Calculated properties

Crystal, Symmetry, Case, Functional, Remark, Formation enthalpy [eV atom⁻¹], experiment
BiNb3Ti4, P4/mmm, -, r2SCAN, -, -0.04, -
InAgAuPt, P42/mmc, -, SevenNet-0 (machine-learned potential), -, -0.22, -
SnZn2Ti, P4/mmm, -, r2SCAN, -, -0.21, -
Ti9PbSi2C6, R3m, -, r2SCAN, -, -0.88, -
Mo2AgLaO8, P-3m1, -, r2SCAN, -, -2.25, -
AgPtRu2, Pmmm, -, HSE06, doubtful: it includes the strain energy of another functional's geometry, 0.47, -
C15 Os2La, -, -, r2SCAN, -, -0.03, -
Sn5STe4, C2/m, -, r2SCAN, -, -0.27, -
Sr2Cu2SSeF2, P4mm, -, r2SCAN, -, -2.29, -
NiBeAs, F-43m, -, r2SCAN, -, -0.27, -
Cr2Ge, I4/mmm, -, r2SCAN, -, 0.05, -
CaC2N2S2, C2/c, -, PBEsol, -, -0.43, -
RuFeN4, P21212, -, OFR2, doubtful: it includes the strain energy of another functional's geometry, 0.03, -
AuBa2Sb, Fm-3m, -, SCAN, doubtful: it includes the strain energy of another functional's geometry, -1.10, -
LaB4, P4/mbm, using the r²SCAN-relaxed structure, RPA, -, -0.58, -
C14H8N6O4Pb, P21212, -, r2SCAN+rVV10, -, -0.20, -
Rb2CuNiO4, Fdd2, -, r2SCAN+U, -, -1.12, -
PuNiSrO6, C2/c, -, r2SCAN+U, -, -2.26, -
CuPbF4, I4/mcm, -, r2SCAN+U, -, -2.23, -
N2S3Cl2, P21, -, r2SCAN+rVV10, -, 0.13, -
Ca3ZnGe2, Pnma, -, r2SCAN, -, -0.64, -
BaSbF5, Pbcm, -, r2SCAN+rVV10, -, -3.31, -
TiNiB, Cmcm, -, r2SCAN+rVV10, -, -0.73, -
Cu2HfTe2Se, C2/m, -, r2SCAN, -, -0.62, -
monoclinic GeP, C2/m, -, PBEsol, -, -0.02, "formation enthalpy = -21 kJ/mol, or -0.109 eV/atom (298.15 K)"
Ga2Fe3Mn4, P-1, -, r2SCAN, -, -0.06, -
CdAg2SiTeSe3, P1, -, r2SCANh, -, -0.43, -
Rb4HI2Cl, P2/m, -, r2SCAN+rVV10, -, -1.46, -
Ba6AlSnSb, P-6, -, r2SCAN, -, -0.67, -
NiPt4Fe4Mn, P4mm, -, WC, doubtful: it includes the strain energy of another functional's geometry, -0.14, -
GeS3, C2221, -, r2SCAN+rVV10, -, -0.27, -
Al3NiCo2, P4/mmm, -, RPA@PBEsol, doubtful: it includes the strain energy of another functional's geometry, -0.51, -